Q: What does r²SCAN give for PdPt2Ge4 (space group C2/m)?
A: The resistivity times mean free path along worst axis is 28.2 ×10⁻¹⁶ Ω m².

Q: What does r²SCAN give for Y2Pt3AgSn4 (space group P-4m2)?
A: The resistivity times mean free path along worst axis is 16.0 ×10⁻¹⁶ Ω m².

Q: What does r²SCAN give for ScMnGa5 (space group P4/mmm)?
A: The resistivity times mean free path along worst axis is 19.3 ×10⁻¹⁶ Ω m².

Task: estimate the r²SCAN result for La5Sn2 (space group C2/c).
Answer: resistivity times mean free path along worst axis 37.0 ×10⁻¹⁶ Ω m²

Q: What does r²SCAN give for NbPdPt (space group Cmcm)?
A: The resistivity times mean free path along worst axis is 21.3 ×10⁻¹⁶ Ω m².

Q: What does r²SCAN give for VCo5Ga4 (space group P4/mmm)?
A: The resistivity times mean free path along worst axis is 34.5 ×10⁻¹⁶ Ω m².

Task: estimate the r2SCAN+rVV10 result for ZrBi3 (space group Cmcm).
Answer: resistivity times mean free path along worst axis 27.7 ×10⁻¹⁶ Ω m²

Q: What does r²SCAN give for HfNbGa2 (space group Amm2)?
A: The resistivity times mean free path along worst axis is 16.5 ×10⁻¹⁶ Ω m².

Q: What does r²SCAN give for Ca2Mg5Au3 (space group Cmc21)?
A: The resistivity times mean free path along worst axis is 25.3 ×10⁻¹⁶ Ω m².

Task: estimate the r²SCAN result for Ba5CaMg6 (space group Immm).
Answer: resistivity times mean free path along worst axis 28.3 ×10⁻¹⁶ Ω m²

Task: estimate the r²SCAN result for Fe2Co3Pt4 (space group C2/m).
Answer: resistivity times mean free path along worst axis 15.7 ×10⁻¹⁶ Ω m² and spin polarisation of current 61 %

Task: estimate the r2SCAN+rVV10 result for BaHfZnAs3 (space group P21/m).
Answer: resistivity times mean free path along worst axis 98.3 ×10⁻¹⁶ Ω m²

Task: estimate the r²SCAN result for La2Co2In (space group Immm).
Answer: resistivity times mean free path along worst axis 24.9 ×10⁻¹⁶ Ω m²

Q: What does r²SCAN give for YCu3Ga4 (space group P4/mmm)?
A: The resistivity times mean free path along worst axis is 21.1 ×10⁻¹⁶ Ω m².

Task: estimate the r²SCAN result for LaRh6Si4 (space group P-6m2).
Answer: resistivity times mean free path along worst axis 22.2 ×10⁻¹⁶ Ω m²

Q: What does r²SCAN give for Dy2Ni12As7 (space group P-6)?
A: The resistivity times mean free path along worst axis is 51.3 ×10⁻¹⁶ Ω m².

Task: estimate the r²SCAN result for TiVMo14 (space group Cmmm).
Answer: resistivity times mean free path along worst axis 9.35 ×10⁻¹⁶ Ω m²

Task: estimate the r²SCAN result for La4Rh2Zn5 (space group P2/m).
Answer: resistivity times mean free path along worst axis 26.9 ×10⁻¹⁶ Ω m²

Q: What does r²SCAN give for Ba2CuGe3 (space group Fmmm)?
A: The resistivity times mean free path along worst axis is 169 ×10⁻¹⁶ Ω m².

Q: What does r²SCAN give for Eu5Si3 (space group I4/mcm)?
A: The resistivity times mean free path along worst axis is 121 ×10⁻¹⁶ Ω m² and the spin polarisation of current is -11 %.

Task: estimate the r²SCAN result for RhPtZn (space group Pm).
Answer: resistivity times mean free path along worst axis 12.9 ×10⁻¹⁶ Ω m²

Task: estimate the r²SCAN result for Ni4Cu3Ge (space group Pmma).
Answer: resistivity times mean free path along worst axis 13.9 ×10⁻¹⁶ Ω m²

Q: What does r²SCAN give for Y3Au (space group Pnma)?
A: The resistivity times mean free path along worst axis is 58.2 ×10⁻¹⁶ Ω m² and the spin polarisation of current is -4 %.

Q: What does r²SCAN give for Sc6AlP2Se3 (space group C2/m)?
A: The resistivity times mean free path along worst axis is 33.1 ×10⁻¹⁶ Ω m².